Calculated properties

compound  symmetry  method  volume dependence of the magnetic moment, ∂ln m/∂ln V  inverse volume compressibility [GPa]
CoFeHf6  Amm2  r²SCAN  2.48  117
Co6P4Y  P-6m2  r²SCAN  2.59  199
D019 Fe3Sn  P6_3/mmc  r²SCAN  0.55  118
Ni3Pd  P6_3/mmc  r²SCAN  1.01  195